{"compound": "BaPa2O6", "space_group": "Fm-3m", "method": "DFT-r2SCAN", "unit cell volume [Å³]": 657.4, "number of formula units Z": 4}
{"compound": "D03 Fe3Co", "space_group": "No. 225", "method": "EAM (force field)", "unit cell volume [Å³]": 184.9, "number of atoms in the cell": 16, "volume per atom [Å³]": 11.56}
{"compound": "RbTcF4", "space_group": "No. 15", "method": "r²SCAN+rVV10", "unit cell volume [Å³]": 366.2, "number of formula units Z": 4}
{"compound": "ordered Y3In0.5Al0.5N4", "space_group": "No. 111", "method": "PET-OMAD-S (machine-learned potential)", "unit cell volume (16 atoms) [Å³]": 263.9}
{"compound": "MgHg2Te3", "space_group": "No. 119", "method": "DFT-PBEsol", "unit cell volume [Å³]": 410.2, "number of formula units Z": 2, "volume per atom [Å³]": 34.18}
{"compound": "NaPdZn", "space_group": "No. 123", "method": "DFT-r2SCAN", "unit cell volume (Z = 25) [Å³]": 1589}
{"compound": "Hf4FeSi", "space_group": "No. 124", "method": "DFT-PBEsol", "unit cell volume (Z = 2) [Å³]": 215.9, "volume per atom [Å³]": 18.00}
{"compound": "YScIn2N4", "space_group": "No. 8", "method": "MACE-MPA-0 (machine-learned potential)", "unit cell volume (16 atoms) [Å³]": 209.0}
{"compound": "AgZnMn4Se8", "space_group": "No. 216", "method": "DFT-r2SCAN", "unit cell volume (56 atoms) [Å³]": 1228}
{"compound": "V2SiO5", "space_group": "No. 141", "method": "DFT-r2SCAN", "unit cell volume (Z = 4) [Å³]": 357.1}
{"compound": "krypton (Kr)", "space_group": "No. 225", "method": "rVV10", "unit cell volume (4 atoms) [Å³]": 167.5, "volume per atom [Å³]": 41.88}
{"compound": "Na3AgSn", "space_group": "P-6m2", "method": "r²SCAN+rVV10", "unit cell volume [Å³]": 143.8, "number of atoms in the cell": 5, "volume per atom [Å³]": 28.76}
{"compound": "CdZnS2", "space_group": "No. 186", "method": "Stillinger-Weber (force field)", "unit cell volume [Å³]": 177.2, "number of formula units Z": 2}
{"compound": "Zr4Ta4ZnAu3", "space_group": "No. 107", "method": "DFT-PBEsol", "unit cell volume (24 atoms) [Å³]": 443.5}
{"compound": "Ge2ZrSiO6", "space_group": "No. 25", "method": "DFT-r2SCAN", "unit cell volume (Z = 1) [Å³]": 123.5, "volume per atom [Å³]": 12.35}
{"compound": "SrCa3S4", "space_group": "No. 123", "method": "DFT (LDA)", "unit cell volume [Å³]": 182.3, "number of formula units Z": 1}
{"compound": "Sr2CaZn2P4", "space_group": "C2/m", "method": "DFT-HSE06", "unit cell volume (Z = 2) [Å³]": 397.4}
{"compound": "Sc2Cd", "space_group": "No. 139", "method": "DFT-r2SCAN", "unit cell volume [Å³]": 137.9, "number of atoms in the cell": 6}
{"compound": "Cd3Hg3Se2Te4", "space_group": "Cm", "method": "PET-MAD-S 1.6 (machine-learned potential)", "unit cell volume (Z = 2) [Å³]": 798.1}
{"compound": "MnNi6Al", "space_group": "No. 123", "method": "MACE-MPA-0 (machine-learned potential)", "unit cell volume (Z = 1) [Å³]": 90.87, "volume per atom [Å³]": 11.36}
{"compound": "CoPt2Pd", "space_group": "R-3m", "method": "DFT-PBEsol", "unit cell volume (hexagonal axes, Z = 3) [Å³]": 167.6}
{"compound": "WTiCo8Al2", "space_group": "No. 156", "method": "DFT-PBEsol", "unit cell volume (12 atoms) [Å³]": 138.6}
{"compound": "LaYAl2O6", "space_group": "No. 123", "method": "DFT-PBE", "unit cell volume [Å³]": 106.5, "number of formula units Z": 1, "volume per atom [Å³]": 10.65}
{"compound": "V3Zn", "space_group": "No. 65", "method": "DFT-r2SCAN", "unit cell volume (8 atoms) [Å³]": 107.1, "volume per atom [Å³]": 13.39}
{"compound": "molybdenum monoarsenide (MoAs)", "space_group": "No. 187", "method": "DFT-HSE06", "unit cell volume [Å³]": 31.47, "number of formula units Z": 1}
{"compound": "HfAgGa", "space_group": "No. 187", "method": "mBEEF", "unit cell volume (Z = 1) [Å³]": 52.15}
{"compound": "GeC3", "space_group": "No. 44", "method": "DFT-r2SCAN", "unit cell volume [Å³]": 138.9, "number of atoms in the cell": 16}
{"compound": "LaAlS2", "space_group": "Pm", "method": "PET-OMat-S+D3(BJ) (machine-learned potential)", "unit cell volume [Å³]": 86.00, "number of atoms in the cell": 4}
{"compound": "Hg3ZrSe2Br6", "space_group": "No. 14", "method": "DFT-r2SCAN", "unit cell volume [Å³]": 747.4, "number of atoms in the cell": 24}
{"compound": "Re7Os", "space_group": "No. 225", "method": "DFT-r2SCAN", "unit cell volume [Å³]": 468.8, "number of atoms in the cell": 32}
{"compound": "La2Pt4P3", "space_group": "No. 119", "method": "DFT-r2SCAN", "unit cell volume [Å³]": 340.0, "number of formula units Z": 2}
{"compound": "LaScTa2O8", "space_group": "No. 5", "method": "DFT-r2SCAN", "unit cell volume [Å³]": 298.1, "number of formula units Z": 2}